Computed values

[DFT-r2SCAN] Mg7Ag2In (P3m1, no. 156): energy above hull = 79 meV/atom, cohesive energy = 2.07 eV/atom, states at Fermi level = 0.35 per eV per atom, unenhanced Sommerfeld coefficient = 8.4 mJ/(mol K²), density = 3.71 g/cm³
[DFT-r2SCAN] NaBr2F8 (I422, no. 97): energy above hull = 76 meV/atom, cohesive energy = 2.26 eV/atom, states at Fermi level = 0.98 per eV per atom, unenhanced Sommerfeld coefficient = 25.4 mJ/(mol K²), density = 3.19 g/cm³
[DFT-r2SCAN] Sr2Ag15Zn2 (R-3m): energy above hull = 43 meV/atom, cohesive energy = 2.70 eV/atom, states at Fermi level = 0.33 per eV per atom, unenhanced Sommerfeld coefficient = 14.8 mJ/(mol K²), density = 8.46 g/cm³
[DFT-r2SCAN] Nb5AlAs2 (I4/mcm, no. 140): energy above hull = 0.0 meV/atom, cohesive energy = 5.78 eV/atom, states at Fermi level = 0.47 per eV per atom, unenhanced Sommerfeld coefficient = 8.88 mJ/(mol K²), density = 7.99 g/cm³
[DFT-r2SCAN] BaAg5Cd (I-4m2, no. 119): energy above hull = 25 meV/atom, cohesive energy = 2.65 eV/atom, states at Fermi level = 0.49 per eV per atom, unenhanced Sommerfeld coefficient = 8.05 mJ/(mol K²), density = 8.57 g/cm³
[DFT-r2SCAN] HfAu3 (I4/mmm, no. 139): energy above hull = 57 meV/atom, cohesive energy = 4.61 eV/atom, states at Fermi level = 0.43 per eV per atom, unenhanced Sommerfeld coefficient = 4.08 mJ/(mol K²), density = 17.71 g/cm³, formation energy with spin-orbit coupling = -0.473 eV/atom
[DFT-r2SCAN] AuZr4N3 (P63/mmc): energy above hull = 74 meV/atom, cohesive energy = 6.63 eV/atom, states at Fermi level = 0.38 per eV per atom, unenhanced Sommerfeld coefficient = 7.12 mJ/(mol K²), density = 8.80 g/cm³, formation energy with spin-orbit coupling = -1.571 eV/atom
[DFT-r2SCAN] Pd3Cu2Au3 (Pmmm): energy above hull = 35 meV/atom, cohesive energy = 3.90 eV/atom, states at Fermi level = 0.36 per eV per atom, unenhanced Sommerfeld coefficient = 6.80 mJ/(mol K²), density = 14.24 g/cm³, formation energy with spin-orbit coupling = -0.112 eV/atom
[r²SCAN+rVV10] LaY4Te5 (Immm, no. 71): energy above hull = 35 meV/atom, cohesive energy = 5.01 eV/atom, states at Fermi level = 0.59 per eV per atom, unenhanced Sommerfeld coefficient = 14.0 mJ/(mol K²), density = 6.29 g/cm³, formation energy with spin-orbit coupling = -1.587 eV/atom
[r²SCAN+rVV10] Y6BiAs2Te3 (C2/m, no. 12): energy above hull = 20 meV/atom, cohesive energy = 5.15 eV/atom, states at Fermi level = 0.33 per eV per atom, unenhanced Sommerfeld coefficient = 9.2 mJ/(mol K²), density = 6.33 g/cm³, formation energy with spin-orbit coupling = -1.622 eV/atom
[DFT-r2SCAN] orthorhombic perovskite PbRuO3 (Pnma, no. 62): energy above hull = 103 meV/atom, cohesive energy = 4.66 eV/atom, states at Fermi level = 0.27 per eV per atom, unenhanced Sommerfeld coefficient = 3.25 mJ/(mol K²), density = 9.56 g/cm³, formation energy with spin-orbit coupling = -1.064 eV/atom
[DFT-r2SCAN] Ag4AuZn5 (P4/mmm, no. 123): energy above hull = 24 meV/atom, cohesive energy = 2.30 eV/atom, states at Fermi level = 0.22 per eV per atom, unenhanced Sommerfeld coefficient = 5.3 mJ/(mol K²), density = 10.23 g/cm³, formation energy with spin-orbit coupling = -0.074 eV/atom
[DFT-r2SCAN] Ti2Ta3Al3 (Pmmm, no. 47): energy above hull = 78 meV/atom, cohesive energy = 5.78 eV/atom, states at Fermi level = 0.72 per eV per atom, unenhanced Sommerfeld coefficient = 13.60 mJ/(mol K²), density = 8.94 g/cm³, formation energy with spin-orbit coupling = -0.277 eV/atom
[DFT-r2SCAN] SrCaLa2Co (P4/mmm): energy above hull = 124 meV/atom, cohesive energy = 3.21 eV/atom, states at Fermi level = 0.94 per eV per atom, unenhanced Sommerfeld coefficient = 11.05 mJ/(mol K²), density = 4.26 g/cm³
[r²SCAN+rVV10] Y6Ge2TeSe3 (C2/m, no. 12): energy above hull = 31 meV/atom, cohesive energy = 5.46 eV/atom, states at Fermi level = 0.28 per eV per atom, unenhanced Sommerfeld coefficient = 7.9 mJ/(mol K²), density = 5.71 g/cm³, formation energy with spin-orbit coupling = -1.730 eV/atom
[r²SCAN+rVV10] Ag3OsI2Br6 (C2/m, no. 12): energy above hull = 7 meV/atom, cohesive energy = 2.77 eV/atom, states at Fermi level = 0.20 per eV per atom, unenhanced Sommerfeld coefficient = 5.6 mJ/(mol K²), density = 6.12 g/cm³, formation energy with spin-orbit coupling = -0.277 eV/atom
[DFT-r2SCAN] Ca3ScAg4 (P4/mmm, no. 123): energy above hull = 33 meV/atom, cohesive energy = 2.98 eV/atom, states at Fermi level = 0.85 per eV per atom, unenhanced Sommerfeld coefficient = 16.08 mJ/(mol K²), density = 5.25 g/cm³
[DFT-r2SCAN] La3Co3Ga (Cmcm, no. 63): energy above hull = 87 meV/atom, cohesive energy = 4.27 eV/atom, states at Fermi level = 0.61 per eV per atom, unenhanced Sommerfeld coefficient = 10.15 mJ/(mol K²), density = 7.19 g/cm³
[DFT-r2SCAN] La4RhSn (P21/m): energy above hull = 66 meV/atom, cohesive energy = 4.71 eV/atom, states at Fermi level = 0.69 per eV per atom, unenhanced Sommerfeld coefficient = 9.84 mJ/(mol K²), density = 6.64 g/cm³, formation energy with spin-orbit coupling = -0.635 eV/atom
[DFT-r2SCAN] CaPd2SbH (Cmcm): energy above hull = 7 meV/atom, cohesive energy = 3.74 eV/atom, states at Fermi level = 0.29 per eV per atom, unenhanced Sommerfeld coefficient = 3.40 mJ/(mol K²), density = 7.13 g/cm³, formation energy with spin-orbit coupling = -0.705 eV/atom
[DFT-r2SCAN] Sr3Mg2 (P4/mbm): energy above hull = 56 meV/atom, cohesive energy = 1.77 eV/atom, states at Fermi level = 0.98 per eV per atom, unenhanced Sommerfeld coefficient = 11.55 mJ/(mol K²), density = 2.42 g/cm³
[DFT-r2SCAN] La2Pd2Cu15 (R-3m, no. 166): energy above hull = 38 meV/atom, cohesive energy = 4.09 eV/atom, states at Fermi level = 0.31 per eV per atom, unenhanced Sommerfeld coefficient = 13.9 mJ/(mol K²), density = 8.81 g/cm³
[r²SCAN+U] Mn3O5F (P-1, no. 2): energy above hull = 33 meV/atom, states at Fermi level = 0.12 per eV per atom, unenhanced Sommerfeld coefficient = 2.61 mJ/(mol K²), density = 4.96 g/cm³
[DFT-r2SCAN] Y3Ag2Sn (Cmmm, no. 65): energy above hull = 91 meV/atom, cohesive energy = 4.03 eV/atom, states at Fermi level = 0.79 per eV per atom, unenhanced Sommerfeld coefficient = 11.10 mJ/(mol K²), density = 6.68 g/cm³, formation energy with spin-orbit coupling = -0.473 eV/atom
[DFT-r2SCAN] HoRh2 (Fd-3m, no. 227): energy above hull = 0.0 meV/atom, states at Fermi level = 0.48 per eV per atom, unenhanced Sommerfeld coefficient = 3.36 mJ/(mol K²), density = 11.86 g/cm³
[DFT-r2SCAN] CaMgAgIn (F-43m, no. 216): energy above hull = 88 meV/atom, cohesive energy = 2.58 eV/atom, states at Fermi level = 0.48 per eV per atom, unenhanced Sommerfeld coefficient = 4.56 mJ/(mol K²), density = 5.16 g/cm³
[DFT-r2SCAN] La2TiPt4Ge3 (P-4m2): energy above hull = 58 meV/atom, cohesive energy = 5.73 eV/atom, states at Fermi level = 0.64 per eV per atom, unenhanced Sommerfeld coefficient = 15.0 mJ/(mol K²), density = 11.23 g/cm³, formation energy with spin-orbit coupling = -1.032 eV/atom
[DFT-r2SCAN] Sr5Mg2 (C2/c, no. 15): energy above hull = 64 meV/atom, cohesive energy = 1.75 eV/atom, states at Fermi level = 0.81 per eV per atom, unenhanced Sommerfeld coefficient = 13.30 mJ/(mol K²), density = 2.45 g/cm³
[DFT-r2SCAN] Am4Cm6O19 (Cm): energy above hull = 18 meV/atom, cohesive energy = 6.11 eV/atom, states at Fermi level = 0.33 per eV per atom, unenhanced Sommerfeld coefficient = 0.95 ×10⁻⁴ k_B/K per atom, density = 11.47 g/cm³, net moment = 58 μB per formula unit
[DFT-r2SCAN] Rh3AgZn4 (P4/mmm, no. 123): energy above hull = 0.0 meV/atom, cohesive energy = 3.53 eV/atom, states at Fermi level = 0.22 per eV per atom, unenhanced Sommerfeld coefficient = 4.16 mJ/(mol K²), density = 10.27 g/cm³
[DFT-r2SCAN] YMg5Pd6 (P2/m, no. 10): energy above hull = 24 meV/atom, cohesive energy = 3.83 eV/atom, states at Fermi level = 0.41 per eV per atom, unenhanced Sommerfeld coefficient = 11.5 mJ/(mol K²), density = 7.00 g/cm³
[DFT-r2SCAN] Ca2NiRuGe2 (P-4m2, no. 115): energy above hull = 27 meV/atom, cohesive energy = 4.38 eV/atom, states at Fermi level = 0.56 per eV per atom, unenhanced Sommerfeld coefficient = 7.92 mJ/(mol K²), density = 5.45 g/cm³